First-principles data

Ra2Au3Ge5 in Ibam was studied in r2SCAN, where its volume of the conventional unit cell equals 946.8 Å³, its number of formula units Z equals 4 and its volume per atom equals 23.67 Å³.
Within PBEsol, WCo6 in I4/mmm is found to have a volume of the conventional unit cell of 155.8 Å³, a number of formula units Z of 2 and a volume per atom of 11.13 Å³.
Ba5BiMo4O8F21 in P1 was studied in r2SCAN, where its volume of the conventional unit cell equals 592.0 Å³ and its number of formula units Z equals 1.
SrPtAl in P2_13 was studied in r2SCAN, where its volume of the conventional unit cell equals 302.8 Å³ and its number of formula units Z equals 4.
Within MACE-MPA-0 (machine-learned potential), Ti7In4 in R-3m is found to have a volume of the conventional unit cell (hexagonal axes, 33 atoms) of 636.5 Å³.
Within r2SCAN+rVV10, ordered NbI2.5Br0.5 in Pmmn is found to have a volume of the conventional unit cell of 561.8 Å³ and a number of atoms in the cell of 16.
ScMg3Co8 in P3m1 was studied in r2SCAN, where its volume of the conventional unit cell (Z = 1) equals 160.1 Å³.
RuWO4 in I41md was studied in SG4, where its volume of the conventional unit cell (24 atoms) equals 259.8 Å³.
Within PET-OMat-S+D3(BJ) (machine-learned potential), LuScCl6 in R3 is found to have a volume of the conventional unit cell (hexagonal axes) of 647.4 Å³, a number of formula units Z of 3 and a volume per atom of 26.97 Å³.
ScMo5 in C2/m was studied in PBEsol, where its volume of the conventional unit cell (12 atoms) equals 190.5 Å³.
Within r2SCAN, Mn3PtGe in P2_13 is found to have a volume of the conventional unit cell of 305.8 Å³, a number of formula units Z of 4 and a volume per atom of 15.29 Å³.
Na3InCr2S6 in C2/m was studied in r2SCAN, where its volume of the conventional unit cell (Z = 2) equals 454.3 Å³ and its volume per atom equals 18.93 Å³.
Within r2SCAN, CsYCdSe3 in Cmcm is found to have a volume of the conventional unit cell (Z = 4) of 770.4 Å³.
Within PET-MAD-S 1.6 (machine-learned potential), K3NaN4Br2 in Cm is found to have a volume of the conventional unit cell of 478.6 Å³, a number of atoms in the cell of 20 and a volume per atom of 23.93 Å³.
Within PBEsol, Ni5Pd in R32 is found to have a volume of the conventional unit cell (hexagonal axes, Z = 3) of 201.7 Å³.
LaZr8 in I4/mmm was studied in r2SCAN, where its volume of the conventional unit cell equals 437.7 Å³ and its number of atoms in the cell equals 18.